Simulation summary

Y<sub>2</sub>FeCrO<sub>6</sub> (P2<sub>1</sub>/c, no. 14); r²SCAN+U; S<sub>vib</sub>(50 K) 7 J/(mol K); S<sub>vib</sub>(100 K) 37 J/(mol K); S<sub>vib</sub>(200 K) 113 J/(mol K); S<sub>vib</sub>(298 K) 182 J/(mol K); S<sub>vib</sub>(600 K) 333 J/(mol K); S<sub>vib</sub>(1000 K) 455 J/(mol K)
Y2PtAl3 (R-3m); r2SCAN meta-GGA; ΔE<sub>hull</sub> 48 meV atom⁻¹; cohesive energy (E<sub>coh</sub>) 4.98 eV atom⁻¹; D(E<sub>F</sub>) 0.53 per eV per atom; γ<sub>band</sub> 7.44 mJ/(mol K²); theoretical density 6.51 g/cc; ΔH<sub>f</sub> (incl. SOC) -0.859 eV atom⁻¹
Fe3CoB2 (Fmm2); PBEsol+DMFT; coefficient of the T-linear term in the electronic heat capacity 86.04 mJ/(mol K²)
Pd<sub>5</sub>AlTe (P4/mmm, no. 123); r2SCAN meta-GGA; ΔE<sub>hull</sub> 13 meV atom⁻¹; cohesive energy (E<sub>coh</sub>) 4.27 eV atom⁻¹; D(E<sub>F</sub>) 0.46 per eV per atom; γ<sub>band</sub> 7.63 mJ/(mol K²); theoretical density 9.75 g/cc; ΔH<sub>f</sub> (incl. SOC) -0.500 eV atom⁻¹
Y<sub>2</sub>Co<sub>2</sub>In (P4/mbm, no. 127); PBEsol+DMFT; coefficient of the T-linear term in the electronic heat capacity 17.230 mJ/(mol K²)
Sc2CuAl3 (R-3m); r2SCAN meta-GGA; C<sub>v</sub>(50 K) 22.2 J/(mol K); C<sub>v</sub>(100 K) 73.2 J/(mol K); C<sub>v</sub>(200 K) 120.6 J/(mol K); C<sub>v</sub>(298 K) 135.0 J/(mol K); C<sub>v</sub>(600 K) 145.8 J/(mol K); C<sub>v</sub>(1000 K) 148.2 J/(mol K)
Sc<sub>2</sub>CrNi<sub>9</sub> (P4/mmm, no. 123); PBEsol+DMFT; coefficient of the T-linear term in the electronic heat capacity 52.93 mJ/(mol K²)
CuAl2-type dimolybdenum boride (Mo2B), +0.5% uniaxial strain along [001]; PBEsol+DMFT; coefficient of the T-linear term in the electronic heat capacity 5.481 mJ/(mol K²); vs observed: unstrained Mo2B (I4/mcm): Sommerfeld coefficient = 8.52 mJ/(mol K²)
fluorite-type CuAl2 (Fm-3m); r²SCAN+rVV10, harmonic; ratio of upper to lower edge energy of the lowest-energy phonon gap with the r2SCAN meta-GGA (taken as 1 if gapless) 1; E<sub>ZPE</sub> (r2SCAN) 43.6 meV atom⁻¹; phonon entropy at 298 K calculated with r2SCAN 74.1 J/(mol K)
Ra<sub>3</sub>Pa<sub>2</sub>O<sub>7</sub> (I4/mmm, no. 139); r2SCAN meta-GGA; ΔE<sub>hull</sub> 41 meV atom⁻¹; cohesive energy (E<sub>coh</sub>) 6.37 eV atom⁻¹; D(E<sub>F</sub>) 0.26 per eV per atom; γ<sub>band</sub> 7.4 mJ/(mol K²); theoretical density 8.86 g/cc; ΔH<sub>f</sub> (incl. SOC) -3.286 eV atom⁻¹
Cu<sub>3</sub>AsSe<sub>4</sub> (Pmn2<sub>1</sub>, no. 31); r2SCAN meta-GGA; ΔE<sub>hull</sub> 8 meV atom⁻¹; cohesive energy (E<sub>coh</sub>) 3.27 eV atom⁻¹; D(E<sub>F</sub>) 0.17 per eV per atom; γ<sub>band</sub> 3.28 mJ/(mol K²); theoretical density 5.66 g/cc; vs observed: Cu3AsSe4 (I-42m): density = 5.61 g/cm³
amorphous Ge68Ti32 oxide; r²SCAN+rVV10 (remark: a learned potential made the glass); lattice vibrational entropy at room temperature 2.27 k_B per atom; ZPE 78.0 meV atom⁻¹